Calculated properties

BiNbO4 (Cmc21) | PET-OMAD-S (machine-learned potential) | unit cell volume (24 atoms) 330.2 Å³